DFT results

With r2SCAN meta-GGA, we obtain for Ag₂Au₃F₆ in R-3c, no. 167 a unit cell volume (hexagonal axes) of 1026 Å³ and a number of atoms in the cell of 66. Calculations on ErCoAl in Amm2, no. 38 with r2SCAN meta-GGA yield a unit-cell volume of 412.8 Å³ and a number of formula units Z of 8. With r²SCAN+rVV10, we obtain for Sr₆P₂NBr₃ in C2/m, no. 12 a cell volume V (Z = 2) of 694.8 Å³. With r²SCAN+rVV10, we obtain for cotunnite (PbCl2) in Pnma a unit cell volume (Z = 4) of 313.8 Å³ and a volume per atom of 26.15 Å³. Calculations on CaGaC in P4/nmm, no. 129 with r²SCAN+D3(BJ) yield a unit-cell volume (Z = 2) of 103.4 Å³. With r2SCAN meta-GGA, we obtain for Mg₅NiAg₆ in Immm, no. 71 a unit cell volume (Z = 2) of 411.6 Å³. With r²SCAN+D3(BJ), we obtain for C8Br8O2Te2 in P-1 a volume of the conventional unit cell (20 atoms) of 469.2 Å³. Calculations on In₃GaAsSb₃ in R3m, no. 160 with HSE06 hybrid DFT yield a volume of the conventional unit cell (hexagonal axes, 24 atoms) of 765.3 Å³. Calculations on Pb₂HgSeTe₂ in I4/mmm, no. 139 with r2SCAN meta-GGA yield a cell volume (12 atoms) of 387.2 Å³. Calculations on NiTi2S4 in Fd-3m with r2SCAN meta-GGA yield a conventional cell volume of 957.6 Å³ and a number of formula units Z of 8. With DFT (PBEsol), we obtain for Sr₄SeTe₃ in Cmmm, no. 65 a unit-cell volume of 551.2 Å³ and a number of formula units Z of 2. With PBE+U, we obtain for cubic GeTiO₃ a cell volume of 59.25 Å³ and a number of formula units Z of 1. Calculations on CPb₃ in P-4m2, no. 115 with DFT (PBEsol) yield a volume of the unit cell of 107.6 Å³ and a number of atoms in the cell of 4. With PET-OMAD-S (machine-learned potential), we obtain for Hf₂HgC in Cmcm, no. 63 a cell volume V of 264.5 Å³ and a number of formula units Z of 4. Calculations on YRh₂Al₉ in I4₁/amd, no. 141 with r2SCAN meta-GGA yield a cell volume V (48 atoms) of 781.4 Å³. Calculations on BaReO₃Cl₃ in P2₁, no. 4 with r²SCAN+rVV10 yield a cell volume V (Z = 2) of 353.3 Å³. Calculations on Ta2W2S7Se in Cm with r²SCAN+D3(BJ) yield a unit-cell volume of 454.9 Å³ and a number of formula units Z of 2. With r2SCAN meta-GGA, we obtain for TiPt₂Al in P4mm, no. 99 a conventional cell volume (Z = 1) of 62.88 Å³ and a volume per atom of 15.72 Å³. Calculations on copper aluminum dioxide in I-42d, no. 122 with HSE06 hybrid DFT yield a conventional cell volume (16 atoms) of 176.7 Å³. With r2SCAN meta-GGA, we obtain for Hf3Pt2CuIn2Sb in I-4m2 a cell volume V (18 atoms) of 374.2 Å³. With HSE06 hybrid DFT, we obtain for Fe2NiGa in F-43m a volume of the conventional unit cell (16 atoms) of 194.0 Å³ and a volume per atom of 12.12 Å³. Calculations on Mn₇OF₁₈ in P-1, no. 2 with r²SCAN+U+rVV10 yield a unit cell volume (Z = 2) of 1018 Å³. With PBE+D3(BJ), we obtain for ZrSe2 in P-3m1 a volume of the unit cell of 72.94 Å³, a number of atoms in the cell of 3 and a volume per atom of 24.31 Å³. With PBEsol+D3, we obtain for RbPb2I5 in I4/mcm a conventional cell volume (Z = 4) of 1195 Å³ and a volume per atom of 37.36 Å³.